First-principles data

We ran r²SCAN on Cr₂Pd₄Au₃ [C2/m] and found that its magnetic moment is 0.00 μB/formula unit.
We ran r²SCAN+U+rVV10 on PbMnZrO₅ [Pbam] and found that its magnetic moment is 0.00 μB/formula unit.